DFT results

r2SCAN and r2SCAN+rVV10 predicts that rhombohedral AlCdSbTe [R3m, rhombohedral] has an ε(0) of 11.2.

r2SCAN+rVV10 gives C7H10O5 [P1] a ΔE<sub>f</sub> of -0.50 eV atom⁻¹.

r²SCAN gives the Vac<sub>O</sub> (q = 0) defect in tetragonal O<sub>25</sub>Ta<sub>9</sub>V [I-4, tetragonal] a net magnetic moment of the vacancy supercell relative to the pristine supercell of 2 μB.

r2SCAN+rVV10 predicts that monoclinic Li<sub>3</sub>Pm<sub>2</sub>Te<sub>6</sub>Y [C2/m, monoclinic] has a ΔE<sub>f</sub> of -1.53 eV atom⁻¹.

r²SCAN predicts that orthorhombic CuScSeSnTe<sub>2</sub> [Cmcm, orthorhombic] has a principal EFG component V<sub>zz</sub> at the Cu site of -0.77 ×10²¹ V/m², a Cu quadrupolar asymmetry parameter η<sub>Q</sub> of 0.65, a Cu quadrupolar coupling magnitude of 4.10 MHz, a highest ν<sub>NQR</sub>(Cu) of 2.19 MHz, a principal EFG component V<sub>zz</sub> at the Sc site of -1.15 ×10²¹ V/m² and a Sc quadrupolar asymmetry parameter η<sub>Q</sub> of 0.05.

r2SCAN+rVV10 gives rhombohedral La<sub>8</sub>PS<sub>3</sub>Te<sub>4</sub> [R-3m, rhombohedral] a Bader volume averaged over La sites of 23.7 Å3, a Bader volume averaged over P sites of 31.9 Å3, a Bader volume averaged over Te sites of 41.4 Å3 and a Bader volume averaged over S sites of 28.8 Å3.

r²SCAN gives orthorhombic Au<sub>6</sub>MgY<sub>5</sub> [Immm, orthorhombic] an electron occupation of the 4d subshell per yttrium atom of 2.2, a DOS-weighted average of E − E<sub>F</sub> over occupied Y 4d states of -2.69 eV, an electron occupation of the 5d subshell per gold atom of 9.6 and a DOS-weighted average of E − E<sub>F</sub> over occupied Au 5d states of -5.02 eV.

GGA-PBEsol gives FeRuPd2 [P3m1] a ρ<sub>calc</sub> of 11.45 g cm⁻³, an average nearest-neighbor distance ⟨d<sub>NN</sub>⟩ of 2.559 Å, a lattice parameter a of 2.676 Å, a unit cell dimension c of 8.644 Å and an average distance from the Ru site to its 12 nearest neighbors of 2.647 Å.